Ru8Ni4Ca4KP12 [Cmmm]; r2SCAN; unit cell volume (Z = 2): 1015 Å³; volume per atom: 17.50 Å³
AlCuTi [P-6m2]; r2SCAN+rVV10; unit cell volume: 43.62 Å³; number of formula units Z: 1; volume per atom: 14.54 Å³
MnFeSe2 [P-4m2]; r2SCAN+D3(BJ); unit cell volume (Z = 1): 73.81 Å³
W4Si [I4/m]; r2SCAN; unit cell volume (10 atoms): 151.3 Å³; volume per atom: 15.13 Å³
Ba2GeO4 [Fddd]; r2SCAN+rVV10; unit cell volume (56 atoms): 1020 Å³
Ir12EuB6 [R-3m]; PBE+U; unit cell volume (hexagonal axes, 57 atoms): 754.7 Å³
Nb2ZrB4 [Immm]; r2SCAN; unit cell volume (14 atoms): 152.9 Å³; volume per atom: 10.92 Å³
Ca3SrGeSi [Pmn2_1]; HSE06; unit cell volume: 351.8 Å³; number of formula units Z: 2; volume per atom: 29.32 Å³
YBa4AsO8 [Cmmm]; r2SCAN; unit cell volume (28 atoms): 452.2 Å³
In2BSbAs2 [Imm2]; PET-OMat-S (machine-learned potential); unit cell volume (12 atoms): 303.8 Å³
Al3Ru2 [I4/mmm]; PBEsol; unit cell volume: 134.5 Å³; number of formula units Z: 2; volume per atom: 13.45 Å³
monoclinic VAg3O4; vdW-DF-cx; unit cell volume: 450.9 Å³; number of formula units Z: 4